Simulation summary

When tetragonal Mg₃Ir₂Ag (No. 123) is calculated with LDA, the density of states within about 0.4 eV of the Fermi level is 0.427 states/eV per atom. We ran PBEsol on the point defect Va_Pt (q = 0) (next to 8 Al, 1 Ni, 4 Pt and 1 Ru) in tetragonal RuPt₂Ni₂Al₅ (No. 99) (40-atom simulation cell) and found that its density of states within about 0.4 eV of the Fermi level is 0.420 states/eV per atom. We ran MS1 on the point defect Ir_Ru in rhombohedral Sc₄RuZnGa₂ (No. 166) (site fraction 1/4) and found that its density of states within about 0.4 eV of the Fermi level is 0.448 states/eV per atom. When the point defect Va_Ge (q = 0) (next to 5 Ge and 5 Mo) in monoclinic ordered MoSi₀.₅Ge₁.₅ (No. 8) (36-atom simulation cell) is calculated with PBEsol, the density of states within about 0.4 eV of the Fermi level is 0.373 states/eV per atom.